We ran r²SCAN on W2Pt4Ni3 [C2/m] and found that its shortest center-to-vertex distance in the Pt coordination polyhedron is 2.579 angstrom and its maximum first-shell Pt–neighbour separation r_max is 2.786 angstrom.